Calculated properties

Calculations on recoil-free γ-ray resonance absorption by tin-119 in orthorhombic Sn₂Fe₃ (#62) with r²SCAN yield a site-averaged isomer shift δ_IS (CaSnO₃ or SnO₂ reference) of 1.71 mm/s.

With HSE06, we obtain for CuMn2IO6 (R3) a calculated E_gap of 0.9 eV.

With r²SCAN, we obtain for the (001) face of rorisite (calcium chloride fluoride) (#129) an E_vac − E_VBM of 8.4 eV.

Calculations on O on N's site in Ca5Si2N6 (C2/m) (site 8j at 0.24 0.15 0.86, in the growth that favours it most) with r²SCAN with HSE06 band edges yield a defect formation energy ΔH_D,q (q = +1, E_F = E_V) of -1.26 eV and a defect formation energy ΔH_D,q (q = -1, E_F = E_V) of 5.82 eV.

With r²SCAN+rVV10 shifted to the HSE06 gap, we obtain for C31H41ClCuN5O (P1) a long-wavelength refractive index of 1.71, a high-frequency dielectric constant ε_∞ of 2.91, a real part of the complex refractive index at 589 nm of 1.75, a zero-frequency electronic birefringence Δn(0) of 0.114, a double refraction for 589 nm light of 0.148 and a constringence of 18.

Calculations on tetragonal AlInIr₂Co₂Hf₂ (#115) with r²SCAN yield a logarithmic volume derivative of the magnetic moment of 1.07 and a bulk modulus B of 189 GPa.

With r²SCAN, we obtain for rhombohedral GaInO₂ (#166) a mean In on-site force constant of 120 N/m, a mean Ga on-site force constant of 261 N/m and a mean O on-site force constant of 199 N/m.

Calculations on the point defect Co_W in amorphous O-W (25 at.% W, balance O) (mean over sites) with HSE06 (remark: this method failed its lab check; a learned potential made the glass; often metastable) yield an ε(-/2-) − E_v of 2.20 eV and an E_c − ε(-/2-) of 1.57 eV.

Calculations on rhombohedral Mn₁₅SrS₁₆ (#166) with HSE06 yield a density of 4.06 g/cm^3 and a signed distance to the hull of all other phases (positive above) of 66 meV/atom.

With HSE12s, we obtain for the (100) surface of Ni2ZrGe2 (I4/mmm) (5.7 Å film) a work function of 4.4 eV.

With r²SCAN, we obtain for orthorhombic AlVZr (#74) an electric field gradient V_zz at Zr of -4.28 ×10²¹ V/m², a Zr-site field-gradient asymmetry parameter of 0.23, a Zr quadrupolar coupling magnitude of 18.2 MHz, a highest NQR transition frequency for Zr of 5.40 MHz, an electric field gradient V_zz at V of -1.56 ×10²¹ V/m² and a V-site field-gradient asymmetry parameter of 0.30.

With r²SCAN, we obtain for hexagonal AlInSc (#187) a DOS at E_F of 0.39 per eV per atom.

With r²SCAN + spin-orbit coupling, we obtain for holes in Y3GaS6 (Cmc21) a S (600 K, doping 1e+18 cm⁻³) of 691 μV K⁻¹, a S (600 K, doping 1e+19 cm⁻³) of 493 μV K⁻¹, a S (600 K, doping 1e+20 cm⁻³) of 301 μV K⁻¹ and a S (600 K, doping 1e+21 cm⁻³) of 144 μV K⁻¹.

Calculations on orthorhombic NpI₂Cl₃ (#44) with r²SCAN+rVV10 yield an energy above hull (E_hull) of 314 meV/atom, a crystal binding energy relative to isolated atoms of 3.33 eV per atom, a density of 3.72 g/cm^3 and a DFT+SOC formation energy of -1.394 eV per atom.

Calculations on the (0001) face of hexagonal Nb₇Li₆O₁₄ (#176) with r²SCAN (remark: on (0001), O next to Li, H to O) yield a H₂O dissociated-state energy with the fragments next to each other (r2SCAN meta-GGA) of -0.84 eV.

With r²SCAN, we obtain for monoclinic Mg₂Eu₂Sr₃BaSi₄O₁₆ (#13) (remark: the magnetic order is undecided) a net spin moment of 0.5 μB/atom.